DFT results

We ran DFT-PBEsol on Cd4Zn2Se2Te3S (P1, #1) (+2% biaxial strain in the (100) plane) and found that its wavenumber of the lowest-lying optical phonon at the Brillouin zone centre (negative if imaginary) is 34.91 1/cm.
We ran PET-MAD-S 1.6 (machine-learned potential) on InGeSb (P63mc) (on the lattice of InSnSb) and found that its wavenumber of the lowest-lying optical phonon at the Brillouin zone centre (negative if imaginary) is 30.97 1/cm.
We ran DFT-r2SCAN on ordered Sn0.5Ge2.5C (Cmm2, #35) (at 2 GPa) and found that its wavenumber of the lowest-lying optical phonon at the Brillouin zone centre (negative if imaginary) is 85.13 1/cm.
We ran MACE-MPA-0 (machine-learned potential) on VFeIrPt (Pmmm, #47) and found that its wavenumber of the lowest-lying optical phonon at the Brillouin zone centre (negative if imaginary) is 100.0 1/cm.
When Li4Co (I4/m) is calculated with DFT-r2SCAN, the wavenumber of the lowest-lying optical phonon at the Brillouin zone centre (negative if imaginary) is 160.4 1/cm.
When Cs2CdZnF6 (Fm-3m, #225) is calculated with DFT-PBEsol, the wavenumber of the lowest-lying optical phonon at the Brillouin zone centre (negative if imaginary) is 79.41 1/cm.
When AgTl2AlF6 (Fm-3m, #225) is calculated with DFT-PBEsol, the wavenumber of the lowest-lying optical phonon at the Brillouin zone centre (negative if imaginary) is -27.25 1/cm.
When TiCoSi (P4/nmm, #129) is calculated with SevenNet-l3i5 (machine-learned potential), the wavenumber of the lowest-lying optical phonon at the Brillouin zone centre (negative if imaginary) is 139.4 1/cm.
When SrCaIr2Fe2Si4 (C222, #21) is calculated with DFT-PBEsol, the wavenumber of the lowest-lying optical phonon at the Brillouin zone centre (negative if imaginary) is 110.7 1/cm.
When ordered Sn0.125Si0.875 (I-42m, #121) (at 4 GPa) is calculated with DFT-r2SCAN, the wavenumber of the lowest-lying optical phonon at the Brillouin zone centre (negative if imaginary) is 110.0 1/cm, the direction-averaged lattice contribution to the thermal conductivity at 300 K is 43.81 W/m·K, the lattice thermal conductivity perpendicular to the c axis at 300 K is 46.27 W/m·K, the lattice thermal conductivity parallel to c (300 K) is 38.88 W/m·K and the isotopically pure lattice thermal conductivity κ_pure at 300 K, averaged over x, y and z is 47.68 W/m·K.
We ran DFT-HSE06 on InGa3P3As (R3m) and found that its wavenumber of the lowest-lying optical phonon at the Brillouin zone centre (negative if imaginary) is 48.15 1/cm.
We ran DFT-PBEsol on KLa2NbO6 (C2/m, #12) (+3% biaxial strain in the (010) plane, other dimensions held) and found that its wavenumber of the lowest-lying optical phonon at the Brillouin zone centre (negative if imaginary) is 79.44 1/cm.
When Li3BrICl (Cc, #9) (-1.5% biaxial strain in the (100) plane) is calculated with DFT-PBEsol, the wavenumber of the lowest-lying optical phonon at the Brillouin zone centre (negative if imaginary) is 32.65 1/cm, the direction-averaged optical dielectric constant is 2.997 and the zero-frequency electronic refractive index (directional average) is 1.731.
When C6Br4O6Ru2 (C2/m, #12) is calculated with r²SCAN+D3(BJ), the wavenumber of the lowest-lying optical phonon at the Brillouin zone centre (negative if imaginary) is 35.11 1/cm.
When LiHfIrGe (F-43m, #216) is calculated with DFT (LDA), the wavenumber of the lowest-lying optical phonon at the Brillouin zone centre (negative if imaginary) is 169.7 1/cm, the direction-averaged optical dielectric constant is 16.55, the zero-frequency electronic refractive index (directional average) is 4.068 and the refractive index difference ne − no is 0.000.
We ran DFT-PBEsol on Al2NP (R3m, #160) and found that its wavenumber of the lowest-lying optical phonon at the Brillouin zone centre (negative if imaginary) is 148.0 1/cm.
We ran DFT-PBEsol on HfZrO4 (Cmmm) (at 9 GPa) and found that its wavenumber of the lowest-lying optical phonon at the Brillouin zone centre (negative if imaginary) is 55.95 1/cm.
When YAg2GaS4 (I-4, #82) (on the lattice of ScAg2GaS4) is calculated with MACE-MPA-0 (machine-learned potential), the wavenumber of the lowest-lying optical phonon at the Brillouin zone centre (negative if imaginary) is 13.27 1/cm.
When fergusonite LaNbO4 (+0.8% uniaxial strain along [001]) is calculated with DFT-r2SCAN, the wavenumber of the lowest-lying optical phonon at the Brillouin zone centre (negative if imaginary) is 91.75 1/cm, the direction-averaged optical dielectric constant is 4.386 and the zero-frequency electronic refractive index (directional average) is 2.094. In experiments on unstrained LaNbO4 (fergusonite, C2/c), the refractive index is 2.094 (single crystal, middle principal value).
We ran DFT-r2SCAN on AuSbTe (C2/c) and found that its wavenumber of the lowest-lying optical phonon at the Brillouin zone centre (negative if imaginary) is 37.16 1/cm, its direction-averaged lattice contribution to the thermal conductivity at 300 K is 2.238 W/m·K and its isotopically pure lattice thermal conductivity κ_pure at 300 K, averaged over x, y and z is 2.247 W/m·K.
When K2WO4 (Fd-3m, #227) is calculated with PET-MAD-S 1.6 (machine-learned potential), the wavenumber of the lowest-lying optical phonon at the Brillouin zone centre (negative if imaginary) is 63.08 1/cm, the direction-averaged lattice contribution to the thermal conductivity at 300 K is 1.579 W/m·K and the isotopically pure lattice thermal conductivity κ_pure at 300 K, averaged over x, y and z is 1.584 W/m·K.
We ran DFT-r2SCAN on La4Se3O4 (Amm2) (-1.6% biaxial strain in the (010) plane) and found that its wavenumber of the lowest-lying optical phonon at the Brillouin zone centre (negative if imaginary) is 35.18 1/cm and its zero-frequency electronic refractive index (directional average) is 2.886.
We ran DFT-PBEsol on K2TlVSe4 (I-42m, #121) (at 1 GPa) and found that its wavenumber of the lowest-lying optical phonon at the Brillouin zone centre (negative if imaginary) is 43.61 1/cm.
We ran DFT-PBEsol on ordered Mg0.75Cd0.25Te (P-4m2, #115) and found that its wavenumber of the lowest-lying optical phonon at the Brillouin zone centre (negative if imaginary) is 34.98 1/cm.